[r2SCAN with spin–orbit coupling] silver indium diselenide (Pna21, No. 33), free holes (remark: The undoped crystal's own electrons and holes change the coefficient by 10 μV/K or more up to 10¹⁸ per cm³ at 600 K and up to 10¹⁹ at 900 K, and the second set's often at heavier doping and lower temperature too. Those values, of which some even have their sign reversed, hang on the gap, and on giving electrons and holes the same relaxation time. r2SCAN usually makes a gap too narrow. HSE06 gives these bands a gap of 0.99 eV): highest power factor normalised by the relaxation time at 300 K with a Seebeck coefficient of magnitude no less than 100 microvolts per K = 5.0 ×10¹⁰ W/(m K² s)
[HSE06 with spin–orbit coupling] BaAuTeF (P4/nmm, No. 129), mobile electrons: peak relaxation-time-normalized power factor at 300 K = 4.0 ×10¹⁰ W/(m K² s), peak relaxation-time-normalized power factor at 600 K = 11 ×10¹⁰ W/(m K² s), peak relaxation-time-normalized power factor at 900 K = 19 ×10¹⁰ W/(m K² s)
[r2SCAN with spin–orbit coupling] Ba2Ta2O7 (C2/m, No. 12), mobile electrons: peak relaxation-time-normalized power factor at 300 K = 3.1 ×10¹⁰ W/(m K² s), peak relaxation-time-normalized power factor at 600 K = 8.3 ×10¹⁰ W/(m K² s), peak relaxation-time-normalized power factor at 900 K = 14 ×10¹⁰ W/(m K² s)
[HSE06 with spin–orbit coupling] hexagonal zirconium monoxide, free holes: highest power factor normalised by the relaxation time at 900 K with a Seebeck coefficient of magnitude no less than 100 microvolts per K = 22 ×10¹⁰ W/(m K² s)
[r2SCAN with spin–orbit coupling] Al4C2SeS (I-4, No. 82), free holes: highest power factor normalised by the relaxation time at 300 K with a Seebeck coefficient of magnitude no less than 100 microvolts per K = 25 ×10¹⁰ W/(m K² s)
[r2SCAN with spin–orbit coupling] BiIn3S6 (P21/m, No. 11), mobile electrons: peak relaxation-time-normalized power factor at 300 K = 6.4 ×10¹⁰ W/(m K² s), peak relaxation-time-normalized power factor at 600 K = 10 ×10¹⁰ W/(m K² s), peak relaxation-time-normalized power factor at 900 K = 13 ×10¹⁰ W/(m K² s)
[r2SCAN with spin–orbit coupling] Zn2MoO4(SeO3) (P21, No. 4), mobile electrons: peak relaxation-time-normalized power factor at 300 K = 8.4 ×10¹⁰ W/(m K² s), peak relaxation-time-normalized power factor at 600 K = 13 ×10¹⁰ W/(m K² s), peak relaxation-time-normalized power factor at 900 K = 13 ×10¹⁰ W/(m K² s)
[HSE06 with spin–orbit coupling] SrO3 (Aea2, No. 41), free holes: peak relaxation-time-normalized power factor at 300 K = 5.7 ×10¹⁰ W/(m K² s), peak relaxation-time-normalized power factor at 600 K = 15 ×10¹⁰ W/(m K² s), peak relaxation-time-normalized power factor at 900 K = 23 ×10¹⁰ W/(m K² s)
[HSE06 with spin–orbit coupling] yttrium(III) iodide (R-3, No. 148), mobile electrons: peak relaxation-time-normalized power factor at 300 K = 26 ×10¹⁰ W/(m K² s), peak relaxation-time-normalized power factor at 600 K = 39 ×10¹⁰ W/(m K² s), peak relaxation-time-normalized power factor at 900 K = 45 ×10¹⁰ W/(m K² s)
[r2SCAN with spin–orbit coupling] La2ScRhO6 (P21/c, No. 14), free holes (remark: The holes are so heavy that they may hop rather than move in bands, which the calculation assumes): peak relaxation-time-normalized power factor at 300 K = 9.5 ×10¹⁰ W/(m K² s), peak relaxation-time-normalized power factor at 600 K = 14 ×10¹⁰ W/(m K² s), peak relaxation-time-normalized power factor at 900 K = 15 ×10¹⁰ W/(m K² s)
[HSE06] Dy2O2(CN2) (P-3m1, No. 164), mobile electrons: peak relaxation-time-normalized power factor at 300 K = 3.7 ×10¹⁰ W/(m K² s), peak relaxation-time-normalized power factor at 600 K = 13 ×10¹⁰ W/(m K² s), peak relaxation-time-normalized power factor at 900 K = 26 ×10¹⁰ W/(m K² s)
[r2SCAN with spin–orbit coupling] chalcopyrite cadmium silicon phosphide, mobile electrons: peak relaxation-time-normalized power factor at 300 K = 8.4 ×10¹⁰ W/(m K² s), peak relaxation-time-normalized power factor at 600 K = 27 ×10¹⁰ W/(m K² s), peak relaxation-time-normalized power factor at 900 K = 52 ×10¹⁰ W/(m K² s)
[HSE06 with spin–orbit coupling] SrCa3Si2 (Pmc21, No. 26), mobile electrons: peak relaxation-time-normalized power factor at 300 K = 6.4 ×10¹⁰ W/(m K² s), peak relaxation-time-normalized power factor at 600 K = 22 ×10¹⁰ W/(m K² s), peak relaxation-time-normalized power factor at 900 K = 40 ×10¹⁰ W/(m K² s)
[r2SCAN with spin–orbit coupling] TiGeTe4 (Cmc21), electrons (remark: The undoped crystal's own electrons and holes change the coefficient by 10 μV/K or more up to 10¹⁸ per cm³ at 300 K, up to 10¹⁹ at 600 K and up to 10²⁰ at 900 K, and the second set's often at heavier doping and lower temperature too. Those values, of which some even have their sign reversed, hang on the gap, and on giving electrons and holes the same relaxation time. r2SCAN usually makes a gap too narrow): peak relaxation-time-normalized power factor at 300 K = 8.1 ×10¹⁰ W/(m K² s), peak relaxation-time-normalized power factor at 600 K = 15 ×10¹⁰ W/(m K² s), peak relaxation-time-normalized power factor at 900 K = 18 ×10¹⁰ W/(m K² s)
[HSE06 with spin–orbit coupling] SrCaS6 (C2), electrons: highest power factor normalised by the relaxation time at 300 K with a Seebeck coefficient of magnitude no less than 100 microvolts per K = 7.2 ×10¹⁰ W/(m K² s)
[r2SCAN with spin–orbit coupling] Mg2ScNbO6 (R3, No. 146), free holes: peak relaxation-time-normalized power factor at 300 K = 20 ×10¹⁰ W/(m K² s), peak relaxation-time-normalized power factor at 600 K = 27 ×10¹⁰ W/(m K² s), peak relaxation-time-normalized power factor at 900 K = 27 ×10¹⁰ W/(m K² s)